DFT results

r2SCAN meta-GGA predicts that Sc2PH2 (P-3m1) has a total magnetic moment of 0.00 μB per formula unit.